Formula & Space group & Functional & Remark & Result \\
\hline
In4Al3P6Sb & R3m & PBEsol & - & C13 38.67 GPa; C33 132.4 GPa; C44 30.22 GPa; Poisson's ratio (Hill) 0.285; Vickers hardness predicted by an empirical model 5.226 GPa; isotropic aggregate V$_{P}$ 5.285 km s⁻¹ \\
PdCu2Ag & P4/mmm & HSE06 & - & C13 122.0 GPa; C33 128.8 GPa; C44 77.50 GPa; Poisson's ratio (Hill) 0.368; isotropic aggregate V$_{P}$ 4.182 km s⁻¹; polycrystalline transverse sound velocity 1.908 km s⁻¹ \\
dititanium carbide (Ti$_{2}$C) & P$\bar{3}$m1, no. 164 & HSE06 & - & C13 45.87 GPa; C33 292.3 GPa; C44 31.46 GPa; Poisson's ratio (Hill) 0.290 \\
RuIrAu2 & I-4m2 & PBEsol & - & C13 213.9 GPa; C33 362.0 GPa; C44 76.57 GPa; Poisson's ratio (Hill) 0.369; isotropic aggregate V$_{P}$ 4.378 km s⁻¹; polycrystalline transverse sound velocity 1.994 km s⁻¹ \\
Cr$_{4}$MgGa & P4/nmm, no. 129 & PBEsol & not the ground state; doubtful & C13 84.48 GPa; C33 199.5 GPa; C44 76.91 GPa; maximum site-projected spin moment 1.256 μ_B; Poisson's ratio (Hill) 0.245; isotropic aggregate V$_{P}$ 6.327 km s⁻¹ \\
LaTlSe$_{2}$ & R$\bar{3}$m, no. 166 & r²SCAN & - & C13 26.33 GPa; C33 55.16 GPa; C44 22.81 GPa; Poisson's ratio (Hill) 0.273; isotropic aggregate V$_{P}$ 3.196 km s⁻¹; polycrystalline transverse sound velocity 1.785 km s⁻¹ \\
MgLaAuP$_{2}$ & P3m1, no. 156 & LDA & - & C13 56.05 GPa; C33 146.2 GPa; C44 31.95 GPa; Poisson's ratio (Hill) 0.294; isotropic aggregate V$_{P}$ 4.680 km s⁻¹; polycrystalline transverse sound velocity 2.527 km s⁻¹ \\
InAl$_{6}$N$_{7}$ & R3m, no. 160 & PBEsol & - & C13 84.65 GPa; C33 415.4 GPa; C44 83.26 GPa; Poisson's ratio (Hill) 0.271; Vickers hardness predicted by an empirical model 15.32 GPa; isotropic aggregate V$_{P}$ 8.997 km s⁻¹ \\
ordered AlP$_{0.25}$As$_{0.25}$Sb$_{0.5}$ & R3m, no. 160 & PBEsol & - & C13 34.59 GPa; C33 126.4 GPa; C44 29.33 GPa; Poisson's ratio (Hill) 0.273; Vickers hardness predicted by an empirical model 5.121 GPa; isotropic aggregate V$_{P}$ 5.373 km s⁻¹ \\
Cs4PI & R-3m & HSE06 & - & C13 4.85 GPa; C33 10.52 GPa; C44 3.83 GPa; Poisson's ratio (Hill) 0.304; isotropic aggregate V$_{P}$ 1.905 km s⁻¹; polycrystalline transverse sound velocity 1.012 km s⁻¹ \\
BaHfAs$_{2}$O$_{8}$ & P$\bar{3}$m1, no. 164 & PBEsol & - & C13 25.03 GPa; C33 80.56 GPa; C44 37.60 GPa; Poisson's ratio (Hill) 0.260; isotropic aggregate V$_{P}$ 4.705 km s⁻¹; polycrystalline transverse sound velocity 2.679 km s⁻¹ \\
KGaSnS4 & I-4 & r²SCAN & - & C13 13.93 GPa; C33 24.59 GPa; C44 10.23 GPa; Poisson's ratio (Hill) 0.277; isotropic aggregate V$_{P}$ 3.484 km s⁻¹; polycrystalline transverse sound velocity 1.934 km s⁻¹ \\